Computed values

According to DFT (r2SCAN), LaY (Pmmn) has an energy above hull of 33 meV/atom, a cohesive energy of 3.99 eV/atom, a states at Fermi level of 1.30 per eV per atom, an unenhanced Sommerfeld coefficient of 6.16 mJ/(mol K²) and a density of 5.29 g/cm³.

According to DFT (r2SCAN), CaAuIn (No. 62) has an energy above hull of 0.0 meV/atom, a cohesive energy of 3.40 eV/atom, a states at Fermi level of 0.38 per eV per atom, an unenhanced Sommerfeld coefficient of 2.67 mJ/(mol K²), a density of 8.15 g/cm³ and a formation energy with spin-orbit coupling of -0.783 eV/atom.

At the DFT (r2SCAN) level, Sr4YbF10 (No. 139) shows an energy above hull of 5 meV/atom, a cohesive energy of 5.39 eV/atom, a states at Fermi level of 0.14 per eV per atom, an unenhanced Sommerfeld coefficient of 5.0 mJ/(mol K²), a density of 5.01 g/cm³ and a formation energy with spin-orbit coupling of -4.184 eV/atom.

According to DFT (r2SCAN), Cu3V4S8 (No. 8) has an energy above hull of 73 meV/atom, a cohesive energy of 4.52 eV/atom, a states at Fermi level of 0.21 per eV per atom, an unenhanced Sommerfeld coefficient of 7.5 mJ/(mol K²) and a density of 4.25 g/cm³.

According to r2SCAN+rVV10, Ag2CuAuO4 (No. 71) has an energy above hull of 118 meV/atom, a cohesive energy of 3.49 eV/atom, a states at Fermi level of 0.07 per eV per atom, an unenhanced Sommerfeld coefficient of 1.44 mJ/(mol K²), a density of 8.04 g/cm³ and a formation energy with spin-orbit coupling of -0.289 eV/atom.

According to DFT (r2SCAN), Heusler YAu2In (Fm-3m) has an energy above hull of 0.0 meV/atom, a cohesive energy of 4.12 eV/atom, a states at Fermi level of 0.39 per eV per atom, an unenhanced Sommerfeld coefficient of 3.68 mJ/(mol K²), a density of 11.82 g/cm³ and a formation energy with spin-orbit coupling of -0.781 eV/atom.

At the DFT (r2SCAN) level, Ba2CaAu4Ga3 (P-4m2) shows an energy above hull of 89 meV/atom, a cohesive energy of 3.49 eV/atom, a states at Fermi level of 0.55 per eV per atom, an unenhanced Sommerfeld coefficient of 12.9 mJ/(mol K²), a density of 8.87 g/cm³ and a formation energy with spin-orbit coupling of -0.660 eV/atom.

At the DFT (r2SCAN) level, V6MnRu5 (No. 71) shows an energy above hull of 59 meV/atom, a cohesive energy of 5.52 eV/atom, a states at Fermi level of 0.94 per eV per atom, an unenhanced Sommerfeld coefficient of 26.5 mJ/(mol K²) and a density of 9.00 g/cm³.

According to DFT (r2SCAN), BaSrAl2 (Amm2) has an energy above hull of 69 meV/atom, a cohesive energy of 2.95 eV/atom, a states at Fermi level of 0.97 per eV per atom, an unenhanced Sommerfeld coefficient of 9.16 mJ/(mol K²) and a density of 3.18 g/cm³.

At the DFT (r2SCAN) level, KLi4Pd3F12 (Im-3) shows an energy above hull of 7 meV/atom, a cohesive energy of 3.82 eV/atom, a states at Fermi level of 0.59 per eV per atom, an unenhanced Sommerfeld coefficient of 28.0 mJ/(mol K²) and a density of 4.62 g/cm³.

According to DFT (r2SCAN), Ca3Au9Ga2 (Pnnm) has an energy above hull of 5 meV/atom, a cohesive energy of 3.66 eV/atom, a states at Fermi level of 0.33 per eV per atom, an unenhanced Sommerfeld coefficient of 10.8 mJ/(mol K²), a density of 11.79 g/cm³ and a formation energy with spin-orbit coupling of -0.617 eV/atom.

At the DFT (r2SCAN) level, Ca2Mg12In7 (No. 147) shows an energy above hull of 14 meV/atom, a cohesive energy of 2.19 eV/atom, a states at Fermi level of 0.34 per eV per atom, an unenhanced Sommerfeld coefficient of 16.8 mJ/(mol K²) and a density of 3.87 g/cm³.

At the DFT (r2SCAN) level, SrMgAgIn2 (Imm2) shows an energy above hull of 74 meV/atom, a cohesive energy of 2.62 eV/atom, a states at Fermi level of 0.49 per eV per atom, an unenhanced Sommerfeld coefficient of 5.80 mJ/(mol K²) and a density of 5.66 g/cm³.

At the DFT (r2SCAN) level, ordered In1.5Ga3.5Sn (No. 10) shows an energy above hull of 141 meV/atom, a cohesive energy of 2.66 eV/atom, a states at Fermi level of 0.43 per eV per atom, an unenhanced Sommerfeld coefficient of 6.00 mJ/(mol K²), a density of 6.49 g/cm³ and a formation energy with spin-orbit coupling of 0.142 eV/atom.

According to DFT (r2SCAN), Ir2ZnGa2 (No. 127) has an energy above hull of 66 meV/atom, a cohesive energy of 4.66 eV/atom, a states at Fermi level of 0.26 per eV per atom, an unenhanced Sommerfeld coefficient of 3.05 mJ/(mol K²), a density of 13.16 g/cm³ and a formation energy with spin-orbit coupling of -0.357 eV/atom.

At the DFT (r2SCAN) level, Y2Rh2Ag (P4/mbm) shows an energy above hull of 42 meV/atom, a cohesive energy of 5.06 eV/atom, a states at Fermi level of 0.52 per eV per atom, an unenhanced Sommerfeld coefficient of 6.15 mJ/(mol K²) and a density of 8.04 g/cm³.

According to DFT (r2SCAN), Ba2SrPd4Sn3 (No. 115) has an energy above hull of 62 meV/atom, a cohesive energy of 3.94 eV/atom, a states at Fermi level of 0.58 per eV per atom, an unenhanced Sommerfeld coefficient of 13.7 mJ/(mol K²), a density of 7.32 g/cm³ and a formation energy with spin-orbit coupling of -0.730 eV/atom.

At the r2SCAN+rVV10 level, La8CoIr3 (No. 166) shows an energy above hull of 63 meV/atom, a cohesive energy of 5.58 eV/atom, a states at Fermi level of 0.91 per eV per atom, an unenhanced Sommerfeld coefficient of 25.8 mJ/(mol K²), a density of 7.89 g/cm³ and a formation energy with spin-orbit coupling of -0.430 eV/atom.

At the DFT (r2SCAN) level, ordered W0.5Mo0.5Ni (No. 6) shows an energy above hull of 79 meV/atom, a cohesive energy of 5.69 eV/atom, a states at Fermi level of 0.87 per eV per atom, an unenhanced Sommerfeld coefficient of 4.12 mJ/(mol K²), a density of 12.71 g/cm³ and a formation energy with spin-orbit coupling of 0.041 eV/atom.

At the DFT (r2SCAN) level, Ca2FeRhSn4 (No. 38) shows an energy above hull of 101 meV/atom, a cohesive energy of 3.87 eV/atom, a states at Fermi level of 0.36 per eV per atom, an unenhanced Sommerfeld coefficient of 6.72 mJ/(mol K²), a density of 6.59 g/cm³ and a formation energy with spin-orbit coupling of -0.452 eV/atom.

At the DFT (r2SCAN) level, Cu2Au7Al2 (No. 12) shows an energy above hull of 39 meV/atom, a cohesive energy of 3.71 eV/atom, a states at Fermi level of 0.30 per eV per atom, an unenhanced Sommerfeld coefficient of 7.8 mJ/(mol K²), a density of 13.97 g/cm³ and a formation energy with spin-orbit coupling of -0.181 eV/atom.

At the DFT (r2SCAN) level, TmMnGe (No. 62) shows an energy above hull of 0.0 meV/atom, a states at Fermi level of 0.56 per eV per atom, an unenhanced Sommerfeld coefficient of 3.99 mJ/(mol K²), a density of 8.57 g/cm³ and a net moment without 4f moments of 0.00 μB per formula unit.

At the DFT (r2SCAN) level, Zr4RhN2 (No. 63) shows an energy above hull of 15 meV/atom, a cohesive energy of 6.79 eV/atom, a states at Fermi level of 0.45 per eV per atom, an unenhanced Sommerfeld coefficient of 7.35 mJ/(mol K²) and a density of 7.58 g/cm³.

At the DFT (r2SCAN) level, Mg4AlB10 (No. 191) shows an energy above hull of 0.0 meV/atom, a cohesive energy of 5.01 eV/atom, a states at Fermi level of 0.18 per eV per atom, an unenhanced Sommerfeld coefficient of 6.5 mJ/(mol K²) and a density of 2.77 g/cm³.